Simulation summary

Ti4GaGe7 [I-4m2] | r²SCAN | bulk modulus K 119 GPa
Ni12Zr2P7 [P-6] | r²SCAN | zirconium 4d density of states at the Fermi energy per eV per zirconium atom 0.60 | nickel 3d density of states at the Fermi energy per eV per nickel atom 0.37 | phosphorus 3p density of states at the Fermi energy per eV per phosphorus atom 0.19